Simulation summary

crystal  space group  theory  largest spin moment within a sphere without 4f moments [μB]
hexagonal Sm₂Mn₁₂P₇  P-6, #174  r2SCAN  3.78